First-principles data

DFT (r2SCAN) run on Na2(H2SeO3)(SeO4)·H2O in Cmc21 finished: n-type DOS effective mass = 4.9 m₀, effective density of states in the conduction band at 300 K = 2.7e+20 cm⁻³, ΔE to next CB = 0.27 eV, mh* = 3.9 m₀, hole DOS effective mass = 5.7 m₀, valence-band effective DOS at 300 K = 3.4e+20 cm⁻³
CCSD(T) embedded in RPA+ run on zincblende BN, Ni hopping between interstitial positions, neutral (remark: this method missed its lab check) finished: activation energy for 3D migration = 1.45 eV
r2SCAN shifted to the HSE06 gap run on Mo3O12Sm2 in C2/c finished: long-wavelength index of refraction = 2.09, high-frequency dielectric constant = 4.37, index of refraction at 589 nm = 2.15, double refraction at long wavelengths = 0.085, birefringence at 589 nm = 0.095, Vd = 27
DD-RSH-CAM run on AsAuO4 in C2/c, Mo_As defect finished: (+/0) defect level above the top of the valence band = 3.49 eV, (+/0) defect level below the bottom of the conduction band = 2.16 eV, (0/-) defect level above the top of the valence band = 5.01 eV, (0/-) defect level below the bottom of the conduction band = 0.64 eV
DFT (PBEsol) run on Co4Ga3Mn in Pmmm finished: distance from manganese to the furthest atom in its first coordination sphere = 2.881 Å
DFT (r2SCAN) run on Mn2NTi3 in R32 finished: theoretical density = 5.57 g cm⁻³, crystal binding energy relative to isolated atoms = 4.90 eV atom⁻¹, total density of states (TDOS) at EF = 0.51 per eV per atom
DFT (PBEsol) run on C6CrSi4W in P3m1, (0001) in-plane biaxial strain of +2.4% finished: magnetic moment = 0.16 μB/atom
DFT (r2SCAN) run on CsCl-type InRh, V_In^× defect, In-rich finished: E_f (unrelaxed) = 1.85 eV, ΔM_tot = 0.0 μ_B
DFT (r2SCAN) run on NaSi in C2/c finished: electronic part of the relative permittivity at the r²SCAN level = 7.69
DFT (r2SCAN) run on PdS8Ta4 in P63/mmc finished: average volume per atom = 18.5 Å^3/atom
PBEsol+SOC run on Mg2PtAg in Fm-3m finished: electron–phonon coupling constant λ = 0.26, partial λ of the lowest three phonon branches relative to λ_tot = 55 %, superconducting transition temperature = 0.00 K, anisotropic superconducting transition temperature = 0.00 K, γ (with electron-phonon mass enhancement) = 3.8 mJ/(K² mol of formula units), DOS at EF summed over both spin channels = 0.32 per eV per atom
SevenNet-0 (machine-learned potential) run on BaO3Pd in P63mc (remark: without LO-TO splitting) finished: highest-frequency Γ mode without LO–TO splitting = 613 cm-1
DFT (r2SCAN) run on Ca3In3Pt2 in P-62m, (10-10) facet, thickness t = 6.4 Å (remark: doubtful) finished: near-Fermi-level density of states (DOS, window half-width ≈ 0.2 eV) = 0.717 states/eV per atom
DFT (r2SCAN) run on Ni2ScSi2 in I4/mmm finished: G-modulus = 67.9 GPa, Young's modulus of elasticity = 178 GPa, ν = 0.31, theoretical density = 5.29 g cm⁻³, modulus of hydrostatic compression = 154 GPa, universal elastic anisotropy index = 0.29
DFT (r2SCAN) run on CuGe3La2Ni4 in P-4m2 finished: ΔHf = -0.59 eV atom⁻¹
DFT (r2SCAN) run on As2MgZn2 in P-3m1 finished: high-frequency dielectric constant = 12.5, ε_ionic = 16.2, RI = 3.54, n_max − n_min = 0.037, reflectivity below the band gap = 0.313, high-frequency polarizability α∞ = 18.0 Å³ per formula unit
r2SCAN+rVV10 run on SrHg (100)/NaCl (100) interface, coincidence cell 2 finished: closest atomic contact across the interface = 3.17 Å, interface dipole Δ = 0.609 eV
DFT (r2SCAN) run on CrO6OsPa in P-31c finished: site-averaged Cr spin moment (incl. induced contributions) = 2.87 μ_B, site-averaged Os spin moment (incl. induced contributions) = 1.87 μ_B
r2SCAN+DMFT at 600 K with a fixed double counting, paramagnetic run on As4Ni4Ti3 in P-43m, double counting: fixed, bands: r2scan, kelvin: 600 finished: equal-time local moment from DMFT = 1.554 μ_B
AM05 run on GaGeMn in Fmmm finished: near-Fermi-level density of states (DOS, window half-width ≈ 0.4 eV) = 0.599 states/eV per atom, spin polarization near the Fermi level = -3.38 %
r2SCAN with HSE06's edges run on NTi finished: electron injection barrier E_CBM − EF at the junction with GaN(10−10) (r2SCAN, HSE06-corrected band edges) = 1.09 eV, ΦBp on GaN(10−10) (r2SCAN, HSE06 band edges) = 2.11 eV
r2SCAN+rVV10 and r2SCAN run on InSbSe in Cm finished: centre of the most intense infrared absorption band = 171 cm-1, integrated IR intensity (strongest peak) = 114 km/mol, total infrared absorption intensity = 325 km/mol, wavenumber of the highest-lying longitudinal polar phonon = 221 cm-1
r2SCAN and r2SCAN+rVV10 run on FSe2 in P1 (remark: signs depend on the cell's orientation) finished: r42 Pockels coefficient = 1.82 pm/V, r21 Pockels coefficient = 1.67 pm/V, r52 Pockels coefficient = 1.61 pm/V, r63 Pockels coefficient = 1.29 pm/V, r41 Pockels coefficient = 0.97 pm/V, r62 Pockels coefficient = 0.38 pm/V
DFT (r2SCAN) run on CHf3N3Zr in Pm-3m finished: Hf 5d PDOS per atom integrated over occupied states = 2.4, normalized first moment of the occupied Hf 5d projected density of states about EF = -4.54 eV, Zr 4d PDOS per atom integrated over occupied states = 2.4, normalized first moment of the occupied Zr 4d projected density of states about EF = -4.45 eV, C 2p PDOS per atom integrated over occupied states = 3.4, normalized first moment of the occupied C 2p projected density of states about EF = -4.12 eV
r2SCAN+rVV10 run on Bi2O10Te2W in C2/c finished: energy above the hull (EAH) = 0.0 meV per atom, crystal binding energy relative to isolated atoms = 4.73 eV atom⁻¹, theoretical density = 7.93 g cm⁻³, SOC-corrected formation energy = -1.519 eV atom⁻¹
DFT (PBEsol) run on AlGa3N2P2 in Amm2 finished: K0 = 120 GPa
DFT (r2SCAN) run on In2Nb2Rh3 in R-3m finished: In 5p PDOS per atom integrated over occupied states = 2.2, normalized first moment of the occupied In 5p projected density of states about EF = -3.48 eV
r2SCAN+U run on K2FeCl5·H2O in Pnma finished: magnetic moment = 0.00 μB/atom
DFT (r2SCAN) run on BaNb5O15Sr4 in P4/mmm (remark: metallic, and in good metals electrons carry most of the heat) finished: bulk-to-shear modulus ratio = 2.05, longitudinal wave velocity = 7.24 km s⁻¹, transverse sound velocity = 3.94 km s⁻¹, mean acoustic wave velocity = 4.39 km s⁻¹, TD = 552 K, amorphous limit of the lattice thermal conductivity = 1.5 W/mK
DFT (r2SCAN) run on NbP2Pd2 in P-3m1 finished: ΔHf = -0.59 eV atom⁻¹
r2SCAN+rVV10 run on RuTa2Te4 in P-1 finished: DOS at the Fermi level (SOC included) = 0.42 per eV per atom
r2SCAN+rVV10 shifted to the HSE06 gap run on Er2K3ScSe6 in C2/m finished: long-wavelength index of refraction = 2.31, high-frequency dielectric constant = 5.35, index of refraction at 589 nm = 2.47, double refraction at long wavelengths = 0.138, birefringence at 589 nm = 0.197, Vd = 10